With r²SCAN+U+rVV10, we obtain for Tl₂AgMnCl₅ (thallium silver manganese chloride) in Cmc2₁ an energy width of the spin-wave spectrum of 1.6 meV, a maximum spin wave speed c_max of 0.26 km s⁻¹ and a minimum magnon velocity v_min of 0.16 km s⁻¹.